[HISS] PdAuSn4 (P4/mmm, No. 123): cell volume (6 atoms) = 142.0 Å³
[MACE-MPA-0 (machine-learned potential)] Ti3PtAu2 (P4/mmm, No. 123): unit cell volume (Z = 1) = 101.5 Å³, volume per atom = 16.92 Å³